orthorhombic Rh2Sn3Pb in Fmm2 (at 12 GPa) was studied in PET-MAD-S 1.6 (machine-learned potential), where its lowest optical phonon frequency at Γ (imaginary shown as negative) equals 91.79 1/cm.
the tetragonal SnO2(100)/cubic KCl(100) interface was studied in r²SCAN+rVV10, where its work per unit area to separate the interface into two free surfaces equals 0.326 J m-2, its shortest nearest-neighbor distance across the interface equals 2.61 Å and its interfacial dipole energy equals 1.96 eV.